- TaWMo₂S₈ (P3m1): rVV10 cell volume V 227.0 Å³, number of atoms in the cell 12
- LaCdIn₂Al₄ (P4/mmm): PBEsol cell volume V (Z = 1) 181.9 Å³